Computed values

crystal; system; theory; remark; adhesion energy between the two layers [J/m²]
SeTe2; sheet, two layers, parallel, Te over Te; DFT (LDA); doubtful: a label or description may not fit the structure that was computed; 0.350